Within r2SCAN meta-GGA, V4Mo2Cr3 [P-3m1] is found to have a wavelength of the reflectance dip of 440 nm and a reflectance at the dip of 58 %.
Within r2SCAN meta-GGA, Sr2Pt6SiB [R-3m] is found to have a η of the EFG at B of 0.00.
Zr3PtCu2Al3 [P-62m] was studied in r2SCAN meta-GGA, where its (1/ρ)(dρ/dT) at 300 K equals 0.37 % per K, its resistivity ρ at T = 77 K equals 7.0 micro-ohm cm, its 8 nm wire resistivity at 300 K along the best of three axes equals 40 micro-ohm cm, its current-weighted electron mean free path at 300 K equals 5.6 nm, its Drude scattering time τ at 300 K equals 15 fs and its electronic heat conductivity λe at 300 K by the Wiedemann–Franz–Lorenz law equals 15 W/m·K.
Within r²SCAN with spin–orbit coupling, electrons in the conduction band of LuWO4Cl [P-1] is found to have a thermopower S with 1e+18 carriers/cm³ at 600 K of -669 uV/K, a thermopower S with 1e+19 carriers/cm³ at 600 K of -471 uV/K, a thermopower S with 1e+20 carriers/cm³ at 600 K of -278 uV/K and a thermopower S with 1e+21 carriers/cm³ at 600 K of -117 uV/K.
Ir-193 Moessbauer spectrometry of IrCuSn2 [P-3m1] was studied in r2SCAN meta-GGA, where its isomer shift (IS) at the Ir site relative to Ir metal equals 0.19 mm/s.
Within r2SCAN meta-GGA, Li3PSe4 [Pmn21] is found to have a density of 3.291 g/cm³, an average nearest-neighbor distance ⟨dNN⟩ of 2.327 Å, an a-axis lattice constant of 8.185 Å, a b lattice parameter of 6.921 Å, a unit-cell parameter c of 6.550 Å and a mean bond length between the Li site and its 6 nearest neighbours of 2.996 Å.
Fe2Co3Ge [P-3m1] was studied in r2SCAN meta-GGA, where its crystal elongation from the Wulff construction equals 1, its ECS flatness equals 1.04, its area-averaged γ of the equilibrium crystal shape (ECS) equals 2.29 J/m², its formation energy of a 5 nm nanoparticle equals -0.001 eV/atom and its ECS sphericity equals 0.95.
Within HSE06 with spin–orbit coupling, holes in CaH2P2O7 [C2/c] (remark: The holes are so heavy that they may hop rather than move in bands, which the calculation assumes) is found to have a thermopower S with 1e+18 carriers/cm³ at 300 K of 759 uV/K, a thermopower S with 1e+19 carriers/cm³ at 300 K of 561 uV/K, a thermopower S with 1e+20 carriers/cm³ at 300 K of 363 uV/K and a thermopower S with 1e+21 carriers/cm³ at 300 K of 168 uV/K.
Within GGA-PBEsol, Rb2AgIrF6 [Fm-3m] is found to have a lowest q = 0 optical phonon frequency ν_opt (minus sign if imaginary) of -53.33 cm-1.
Pt2Ge [I4/mmm] was studied in r2SCAN meta-GGA, where its electronic DOS at the Fermi energy equals 0.25 per eV per atom.
In2PaVO8 [Cmmm] was studied in r2SCAN meta-GGA, where its E_above_hull equals 97 meV/atom, its cohesive energy per atom equals 5.77 eV/atom, its density equals 7.03 g/cm³ and its formation energy E_f calculated with spin–orbit coupling (SOC) equals -2.560 eV/atom.
Sr2(SO3)(SO4) [Cm] was studied in r2SCAN meta-GGA (remark: without LO-TO splitting), where its highest phonon wavenumber at q = 0 (without LO–TO splitting) equals 1123 cm-1.
Within r²SCAN+rVV10, CuPd(110)/polar orthorhombic hafnia-structured HfO2(100) (remark: this method failed a lab check: a work of adhesion's change between two substrates) is found to have a W_sep of 1.28 J/m², a Wad (capped at 2γ_metal) of 1.28 J/m² and a wetting angle θ of 110 °.
Within r²SCAN+rVV10, C20H18N4NiO6 [P-1] is found to have a hole effective mass mh* at 6° to the [1−10] axis of 2.7 m0, a hole effective mass mh* at 13° to the [111] axis of 21 m0 and a hole effective mass mh* at 16° to the [11−1] axis of 48 m0.
Au2HgAs2 [Cmcm] was studied in r²SCAN+rVV10, where its mean atomic volume equals 24.1 Å^3/atom.
The (110) surface of C12H12HoNaO12 [C2221] (ending in 2 H (out of H2O) over O (out of H2O) and H) was studied in r²SCAN+rVV10, where its γ_surf equals 0.29 J/m².
B4AlSb3As2 [Imm2] (+2.25% strain applied along the [001] axis) was studied in PET-MAD-S 1.6 (machine-learned potential), where its lowest q = 0 optical phonon frequency ν_opt (minus sign if imaginary) equals 78.91 cm-1.
Within GGA-PBEsol, wurtzite BeTe [P63mc] (at 2 GPa) is found to have a lowest q = 0 optical phonon frequency ν_opt (minus sign if imaginary) of 64.36 cm-1, an isotropic average of the lattice thermal conductivity tensor at 300 K of 74.22 W/m·K, a κph(300 K) perpendicular to the c axis of 75.63 W/m·K, a κL along the c axis at 300 K of 71.40 W/m·K and a mean phonon thermal conductivity κph at 300 K, excluding phonon-isotope scattering of 135.2 W/m·K.
Within r²SCAN+rVV10, K2CrAs2 [Ibam] is found to have a nearest-neighbour bond length d(Cr–As) of 2.40 Å and a nearest-neighbour bond length d(K–As) of 3.34 Å.
Within r2SCAN meta-GGA, the dilute limit of Zn doping in CrSi2-type TaGe2 (remark: it replaces Ge; with a chemical potential of 0.0 eV for the replaced atom) is found to have an impurity solution energy relative to its pure element of -0.08 eV.
Mg2Pd3F15 [P-1] was studied in HSE06 hybrid DFT, where its theoretical band gap Eg equals 2.61 eV.
a (100)-oriented La4Cu2O surface [I4/mmm] (d_slab = 7.4 Å) was studied in HSE06 hybrid DFT (remark: doubtful: it includes the strain energy of another functional's geometry), where its γ_surf equals 0.90 J/m².
AmNi2GeP [I4mm] was studied in r2SCAN meta-GGA, where its magnitude of the Am spin magnetic moment with spin-orbit coupling equals 6.02 μ_B.
Within HSE03, Sn2Ge7Si [P1] is found to have an electron band mass of 0.02 m0.